Simulation summary

formula & space group & theory & mean Y Bader volume [Å^3] & mean Co Bader volume [Å^3] & mean Te Bader volume [Å^3] \\
\hline
orthorhombic Y$_6$Co$_2$Te & Immm, no. 71 & r²SCAN & 22.3 & 28.8 & 42.3 \\